Computed values

Formula	Space group	Case	Functional	Remark	Result
magnesium copper phosphide MgCuP	Pnma	point defect Al_Mg	HSE	further charges may be stable	transition level ε(+/0) measured from the VBM 0.49 eV; transition level ε(+/0) measured down from the CBM 0.00 eV
Hf-Pd-Pb compound HfPdPb	F-43m	-	GGA-PBEsol	-	softest optical mode frequency at q = 0 (negative if unstable) 127.7 cm^-1; birefringence (n_e − n_o) 0.000
EuCuScSe2S	Cmcm	-	r²SCAN shifted to the HSE06 gap	-	calculated onset energy in excess of the band gap E_g 0.18 eV; direct absorption edge (α = 10 μm⁻¹) 1.44 eV; α at 589 nm (direct transitions only) 10 per μm; ideal solar conversion efficiency of a 0.5 micron thick PV cell without phonon-assisted absorption 27.6 %
CsCaYCl6	P312	-	r²SCAN+rVV10	-	energy above hull (E_hull) 38 meV/atom; atomization energy per atom 4.36 eV atom⁻¹; calculated density 2.49 g/cm^3
Ca2Ni4PtGe3	P-4m2	-	r²SCAN	-	mean Bader charge on calcium atoms 1.41 e; mean Bader charge on nickel atoms -0.29 e; mean Bader charge on platinum atoms -0.91 e; mean Bader charge on germanium atoms -0.25 e
Ti2TaO5N	I4_1md	-	HSE	-	calculated band gap E_g 2.84 eV
Bi2Al4O9	Pbam	Fe on Al's site, site 4e at 0 0 0.26	r²SCAN with HSE06 band edges	-	transition level ε(2+/+) measured from the VBM 0.68 eV; transition level ε(2+/+) measured down from the CBM 3.42 eV; transition level ε(+/0) measured from the VBM 1.28 eV; transition level ε(+/0) measured down from the CBM 2.82 eV; transition level ε(0/-) measured from the VBM 3.58 eV
ordered Cd0.75Zn0.25S	P-43m	point defect V_Zn	r²SCAN with HSE06 band edges	further charges may be stable	transition level ε(4+/2+) measured from the VBM 0.08 eV; transition level ε(4+/2+) measured down from the CBM 2.25 eV; transition level ε(-/2-) measured from the VBM 1.16 eV; transition level ε(-/2-) measured down from the CBM 1.17 eV
ZnHgSi2P4	I-4	-	LDA	doubtful	m_e* 0.33 m0
(100) Zn2VO(PO4)2 surface	I4cm	outermost layer a half layer of VO, subsurface O	r²SCAN+U	-	μ_loc (topmost V atoms) 0.72 Bohr magnetons
(100) InAl2NP2 surface	Imm2	5.6-Å-thick slab	GGA-PBEsol	-	valence band maximum below the vacuum level 5.47 eV
C6H11NO3S	C2	-	r²SCAN+rVV10	-	average Bader volume per C atom 7.3 Å^3; average Bader volume per H atom 5.8 Å^3; average Bader volume per O atom 15.9 Å^3; average Bader volume per N atom 13.8 Å^3; average Bader volume per S atom 28.8 Å^3